DFT results

Mo6Fe3NiN2(110) surface (#4) | RPBE | DFT (RPBE) adsorption energy for N*: -1.46 eV